Calculated properties

triclinic Gd₃CBr₅ (P1̄) by r²SCAN+rVV10 -> number of 5d electrons per gadolinium atom in filled states 1.8, occupied Gd 5d band center relative to the valence band maximum -3.89 eV, number of 4f electrons per gadolinium atom in filled states 7.1, occupied Gd 4f band center relative to the valence band maximum -6.03 eV, number of 2p electrons per carbon atom in filled states 3.1, occupied C 2p band center relative to the valence band maximum -4.30 eV